Simulation summary

* tetragonal silver bismuth molybdenum oxide AgBiMo4O14 in I4, no. 79, free carriers (electrons): HSE06 with spin–orbit coupling thermopower at 900 K for a doping level of 1e+18 cm⁻³ -741 uV/K, thermopower at 900 K for a doping level of 1e+19 cm⁻³ -542 uV/K, thermopower at 900 K for a doping level of 1e+20 cm⁻³ -344 uV/K, thermopower at 900 K for a doping level of 1e+21 cm⁻³ -145 uV/K
* rhombohedral PbSb2Te4 in R-3m, no. 166, free carriers (electrons): r2SCAN with spin–orbit coupling (remark: The undoped crystal's own electrons and holes change the coefficient by 10 μV/K or more up to 10¹⁸ per cm³ at 300 K, up to 10¹⁹ at 600 K and up to 10²⁰ at 900 K, and the second set's often at heavier doping and lower temperature too. Those values, of which some even have their sign reversed, hang on the gap, and on giving electrons and holes the same relaxation time. r2SCAN usually makes a gap too narrow. HSE06 gives these bands a gap of 0.12 eV) thermopower at 900 K for a doping level of 1e+18 cm⁻³ 4 uV/K, thermopower at 900 K for a doping level of 1e+19 cm⁻³ -54 uV/K, thermopower at 900 K for a doping level of 1e+20 cm⁻³ -164 uV/K
* hexagonal lanthanum palladium antimonide LaPdSb in P63/mmc, no. 194, free carriers (electrons): r2SCAN with spin–orbit coupling (remark: The undoped crystal's own electrons and holes change the coefficient by 10 μV/K or more up to 10²¹ per cm³ at 300 K, up to 10²¹ at 600 K and up to 10²¹ at 900 K, and the second set's often at heavier doping and lower temperature too. Those values, of which some even have their sign reversed, hang on the overlap, and on giving electrons and holes the same relaxation time) thermopower at 900 K for a doping level of 1e+18 cm⁻³ 2 uV/K, thermopower at 900 K for a doping level of 1e+19 cm⁻³ 1 uV/K, thermopower at 900 K for a doping level of 1e+21 cm⁻³ -73 uV/K
* monoclinic GeP in C2/m, electrons: r2SCAN with spin–orbit coupling (remark: The undoped crystal's own electrons and holes change the coefficient by 10 μV/K or more up to 10¹⁹ per cm³ at 900 K, and the second set's often at heavier doping and lower temperature too. Those values hang on the gap, and on giving electrons and holes the same relaxation time. r2SCAN usually makes a gap too narrow. HSE06 gives these bands a gap of 1.10 eV) thermopower at 900 K for a doping level of 1e+18 cm⁻³ -211 uV/K, thermopower at 900 K for a doping level of 1e+19 cm⁻³ -486 uV/K, thermopower at 900 K for a doping level of 1e+20 cm⁻³ -318 uV/K, thermopower at 900 K for a doping level of 1e+21 cm⁻³ -157 uV/K
* tetragonal GaAgSiO4 in I-4, no. 82, free carriers (electrons): r2SCAN with spin–orbit coupling thermopower at 900 K for a doping level of 1e+18 cm⁻³ -520 uV/K, thermopower at 900 K for a doping level of 1e+19 cm⁻³ -324 uV/K, thermopower at 900 K for a doping level of 1e+20 cm⁻³ -145 uV/K
* TaS5 in P21/m, holes: r2SCAN with spin–orbit coupling (remark: The undoped crystal's own electrons and holes change the coefficient by 10 μV/K or more up to 10²¹ per cm³ at 300 K, up to 10²¹ at 600 K and up to 10²¹ at 900 K, and the second set's often at heavier doping and lower temperature too. Those values, of which some even have their sign reversed, hang on the overlap, and on giving electrons and holes the same relaxation time. r2SCAN can close a real gap. HSE06 gives these bands no gap) thermopower at 900 K for a doping level of 1e+18 cm⁻³ -15 uV/K, thermopower at 900 K for a doping level of 1e+19 cm⁻³ -15 uV/K, thermopower at 900 K for a doping level of 1e+20 cm⁻³ -16 uV/K, thermopower at 900 K for a doping level of 1e+21 cm⁻³ -20 uV/K
* monoclinic Sn2OF2 in C2/m, no. 12, free carriers (electrons): HSE06 with spin–orbit coupling thermopower at 900 K for a doping level of 1e+18 cm⁻³ -680 uV/K, thermopower at 900 K for a doping level of 1e+19 cm⁻³ -482 uV/K, thermopower at 900 K for a doping level of 1e+20 cm⁻³ -292 uV/K, thermopower at 900 K for a doping level of 1e+21 cm⁻³ -133 uV/K
* triclinic BiAgP2S6 in P-1, no. 2, hole-type charge carriers: r2SCAN with spin–orbit coupling (remark: The undoped crystal's own electrons and holes change the coefficient by 10 μV/K or more up to 10¹⁸ per cm³ at 900 K, and the second set's often at heavier doping and lower temperature too. Those values hang on the gap, and on giving electrons and holes the same relaxation time. r2SCAN usually makes a gap too narrow. HSE06 gives these bands a gap of 1.56 eV) thermopower at 900 K for a doping level of 1e+18 cm⁻³ 453 uV/K, thermopower at 900 K for a doping level of 1e+19 cm⁻³ 509 uV/K, thermopower at 900 K for a doping level of 1e+20 cm⁻³ 314 uV/K, thermopower at 900 K for a doping level of 1e+21 cm⁻³ 118 uV/K
* BiGaO2S in P4mm, holes: r2SCAN with spin–orbit coupling thermopower at 900 K for a doping level of 1e+18 cm⁻³ 813 uV/K, thermopower at 900 K for a doping level of 1e+19 cm⁻³ 615 uV/K, thermopower at 900 K for a doping level of 1e+20 cm⁻³ 418 uV/K, thermopower at 900 K for a doping level of 1e+21 cm⁻³ 231 uV/K
* ScNbS4 in C2/m, holes: r2SCAN with spin–orbit coupling (remark: The undoped crystal's own electrons and holes change the coefficient by 10 μV/K or more up to 10²⁰ per cm³ at 300 K, up to 10²⁰ at 600 K and up to 10²⁰ at 900 K, and the second set's often at heavier doping and lower temperature too. Those values, of which some even have their sign reversed, hang on the gap, and on giving electrons and holes the same relaxation time. r2SCAN usually makes a gap too narrow. HSE06 gives these bands a gap of 0.32 eV) thermopower at 900 K for a doping level of 1e+18 cm⁻³ -12 uV/K, thermopower at 900 K for a doping level of 1e+19 cm⁻³ -7 uV/K, thermopower at 900 K for a doping level of 1e+20 cm⁻³ 40 uV/K, thermopower at 900 K for a doping level of 1e+21 cm⁻³ 119 uV/K
* orthorhombic barium aluminum phosphide Ba3AlP3 in Cmce, no. 64, free carriers (electrons): r2SCAN with spin–orbit coupling (remark: The undoped crystal's own electrons and holes change the coefficient by 10 μV/K or more up to 10¹⁸ per cm³ at 900 K, and the second set's often at heavier doping and lower temperature too. Those values hang on the gap, and on giving electrons and holes the same relaxation time. r2SCAN usually makes a gap too narrow. HSE06 gives these bands a gap of 1.31 eV) thermopower at 900 K for a doping level of 1e+18 cm⁻³ -465 uV/K, thermopower at 900 K for a doping level of 1e+19 cm⁻³ -412 uV/K, thermopower at 900 K for a doping level of 1e+20 cm⁻³ -223 uV/K, thermopower at 900 K for a doping level of 1e+21 cm⁻³ -76 uV/K
* orthorhombic Si2Se in Cmcm, no. 63, free carriers (electrons): r2SCAN with spin–orbit coupling (remark: The undoped crystal's own electrons and holes change the coefficient by 10 μV/K or more up to 10¹⁹ per cm³ at 300 K, up to 10¹⁹ at 600 K and up to 10²⁰ at 900 K, and the second set's often at heavier doping and lower temperature too. Those values hang on the gap, and on giving electrons and holes the same relaxation time. r2SCAN usually makes a gap too narrow. HSE06 gives these bands a gap of 0.50 eV) thermopower at 900 K for a doping level of 1e+18 cm⁻³ -24 uV/K, thermopower at 900 K for a doping level of 1e+19 cm⁻³ -44 uV/K, thermopower at 900 K for a doping level of 1e+20 cm⁻³ -129 uV/K, thermopower at 900 K for a doping level of 1e+21 cm⁻³ -79 uV/K
* monoclinic Ba3Si2P4 in C2/c, no. 15, free carriers (electrons): r2SCAN with spin–orbit coupling (remark: The undoped crystal's own electrons and holes change the coefficient by 10 μV/K or more up to 10¹⁸ per cm³ at 900 K, and the second set's often at heavier doping and lower temperature too. Those values hang on the gap, and on giving electrons and holes the same relaxation time. r2SCAN usually makes a gap too narrow. HSE06 gives these bands a gap of 1.24 eV) thermopower at 900 K for a doping level of 1e+18 cm⁻³ -500 uV/K, thermopower at 900 K for a doping level of 1e+19 cm⁻³ -408 uV/K, thermopower at 900 K for a doping level of 1e+20 cm⁻³ -228 uV/K, thermopower at 900 K for a doping level of 1e+21 cm⁻³ -85 uV/K
* Ba3CaSe4 in Cmmm, holes: r2SCAN with spin–orbit coupling thermopower at 900 K for a doping level of 1e+18 cm⁻³ 711 uV/K, thermopower at 900 K for a doping level of 1e+19 cm⁻³ 513 uV/K, thermopower at 900 K for a doping level of 1e+20 cm⁻³ 320 uV/K, thermopower at 900 K for a doping level of 1e+21 cm⁻³ 150 uV/K
* SrTiSiO5 in C2/c, holes: HSE06 with spin–orbit coupling thermopower at 900 K for a doping level of 1e+18 cm⁻³ 845 uV/K, thermopower at 900 K for a doping level of 1e+19 cm⁻³ 647 uV/K, thermopower at 900 K for a doping level of 1e+20 cm⁻³ 449 uV/K, thermopower at 900 K for a doping level of 1e+21 cm⁻³ 252 uV/K
* CdInPSe in R3m, holes: r2SCAN with spin–orbit coupling (remark: The undoped crystal's own electrons and holes change the coefficient by 10 μV/K or more up to 10¹⁸ per cm³ at 900 K, and the second set's often at heavier doping and lower temperature too. Those values hang on the gap, and on giving electrons and holes the same relaxation time. r2SCAN usually makes a gap too narrow. HSE06 gives these bands a gap of 1.29 eV) thermopower at 900 K for a doping level of 1e+18 cm⁻³ 653 uV/K, thermopower at 900 K for a doping level of 1e+19 cm⁻³ 486 uV/K, thermopower at 900 K for a doping level of 1e+20 cm⁻³ 296 uV/K, thermopower at 900 K for a doping level of 1e+21 cm⁻³ 134 uV/K
* SrGeO3 in Pm-3m, holes: HSE06 with spin–orbit coupling thermopower at 900 K for a doping level of 1e+18 cm⁻³ 831 uV/K, thermopower at 900 K for a doping level of 1e+19 cm⁻³ 633 uV/K, thermopower at 900 K for a doping level of 1e+20 cm⁻³ 435 uV/K, thermopower at 900 K for a doping level of 1e+21 cm⁻³ 240 uV/K
* cubic TiRuRhAl intermetallic in F-43m, no. 216, hole-type charge carriers: HSE06 with spin–orbit coupling thermopower at 900 K for a doping level of 1e+18 cm⁻³ 62 uV/K, thermopower at 900 K for a doping level of 1e+19 cm⁻³ 173 uV/K, thermopower at 900 K for a doping level of 1e+20 cm⁻³ 206 uV/K, thermopower at 900 K for a doping level of 1e+21 cm⁻³ 77 uV/K
* orthorhombic rubidium guanidinate (CH4N3Rb) in Pnma, no. 62, free carriers (electrons): r2SCAN with spin–orbit coupling thermopower at 900 K for a doping level of 1e+18 cm⁻³ -773 uV/K, thermopower at 900 K for a doping level of 1e+19 cm⁻³ -575 uV/K, thermopower at 900 K for a doping level of 1e+20 cm⁻³ -376 uV/K, thermopower at 900 K for a doping level of 1e+21 cm⁻³ -176 uV/K
* tetragonal magnesium arsenide MgAs2 in I4122, no. 98, free carriers (electrons): HSE06 with spin–orbit coupling thermopower at 900 K for a doping level of 1e+18 cm⁻³ -467 uV/K, thermopower at 900 K for a doping level of 1e+19 cm⁻³ -283 uV/K, thermopower at 900 K for a doping level of 1e+20 cm⁻³ -172 uV/K
* orthorhombic barium yttrium indium telluride Ba2YInTe5 in Cmc21, no. 36, hole-type charge carriers: HSE06 with spin–orbit coupling thermopower at 900 K for a doping level of 1e+18 cm⁻³ 611 uV/K, thermopower at 900 K for a doping level of 1e+19 cm⁻³ 420 uV/K, thermopower at 900 K for a doping level of 1e+20 cm⁻³ 229 uV/K, thermopower at 900 K for a doping level of 1e+21 cm⁻³ 70 uV/K
* triclinic barium gallium oxide Ba3Ga4O9 in P-1, no. 2, hole-type charge carriers: r2SCAN with spin–orbit coupling (remark: The holes are so heavy that they may hop rather than move in bands, which the calculation assumes) thermopower at 900 K for a doping level of 1e+18 cm⁻³ 837 uV/K, thermopower at 900 K for a doping level of 1e+19 cm⁻³ 639 uV/K, thermopower at 900 K for a doping level of 1e+20 cm⁻³ 441 uV/K, thermopower at 900 K for a doping level of 1e+21 cm⁻³ 244 uV/K
* monoclinic GeAsP in P21, no. 4, hole-type charge carriers: HSE06 with spin–orbit coupling thermopower at 900 K for a doping level of 1e+18 cm⁻³ 698 uV/K, thermopower at 900 K for a doping level of 1e+19 cm⁻³ 501 uV/K, thermopower at 900 K for a doping level of 1e+20 cm⁻³ 306 uV/K, thermopower at 900 K for a doping level of 1e+21 cm⁻³ 133 uV/K
* orthorhombic TiY2O5, hole-type charge carriers: r2SCAN with spin–orbit coupling thermopower at 900 K for a doping level of 1e+18 cm⁻³ 782 uV/K, thermopower at 900 K for a doping level of 1e+19 cm⁻³ 583 uV/K, thermopower at 900 K for a doping level of 1e+20 cm⁻³ 385 uV/K, thermopower at 900 K for a doping level of 1e+21 cm⁻³ 186 uV/K